First-principles data

Formula  Symmetry  Case  Functional  Result
BaSeSO6  R3  -  PET-OMAD-S+D3(BJ) (machine-learned potential)  lowest ω_opt(Γ) (< 0 if imaginary) 34.74 cm-1
monoclinic NO2  P21/c  at 4 GPa  r2SCAN+D3(BJ)  lowest ω_opt(Γ) (< 0 if imaginary) 70.85 cm-1
VPdGa2  P4/mmm  -  PBEsol  lowest ω_opt(Γ) (< 0 if imaginary) 98.24 cm-1
AlAgCu4  F-43m  -  r²SCAN  lowest ω_opt(Γ) (< 0 if imaginary) 66.96 cm-1
Pt7Ni  Fm-3m  -  MACE-MPA-0 (machine-learned potential)  lowest ω_opt(Γ) (< 0 if imaginary) 66.93 cm-1
Mg2C  Fm-3m  +1.5% isotropic strain within the (110) plane  r2SCAN+D4  lowest ω_opt(Γ) (< 0 if imaginary) 363.7 cm-1; average high-frequency dielectric constant 7.895; zero-frequency electronic refractive index (directional average) 2.810
CaLaAuZn  F-43m  -  AM05  lowest ω_opt(Γ) (< 0 if imaginary) 64.75 cm-1
Sr3AsBr3  Pm-3m  -  r²SCAN  lowest ω_opt(Γ) (< 0 if imaginary) 34.84 cm-1; average high-frequency dielectric constant 4.231; zero-frequency electronic refractive index (directional average) 2.057; n_e − n_o 0.000